Crystal  Space group  Functional  Remark  Result
ZrSe2S  P2_1/m, no. 11  r2SCAN + spin-orbit coupling  The undoped crystal's own electrons and holes change the coefficient by 10 μV/K or more up to 10¹⁸ per cm³ at 600 K and up to 10¹⁹ at 900 K, and the second set's often at heavier doping and lower temperature too. Those values, of which some even have their sign reversed, hang on the gap, and on giving electrons and holes the same relaxation time. r2SCAN usually makes a gap too narrow. HSE06 gives these bands a gap of 1.25 eV  intrinsic thermopower at 600 K -533 μV K⁻¹; intrinsic thermopower at 900 K -394 μV K⁻¹
CuInTeS  Cc, no. 9  r2SCAN + spin-orbit coupling  The undoped crystal's own electrons and holes change the coefficient by 10 μV/K or more up to 10¹⁸ per cm³ at 600 K and up to 10¹⁹ at 900 K, and the second set's often at heavier doping and lower temperature too. Those values, of which some even have their sign reversed, hang on the gap, and on giving electrons and holes the same relaxation time. r2SCAN usually makes a gap too narrow. HSE06 gives these bands a gap of 1.00 eV  intrinsic thermopower at 300 K -560 μV K⁻¹; intrinsic thermopower at 600 K -274 μV K⁻¹; intrinsic thermopower at 900 K -180 μV K⁻¹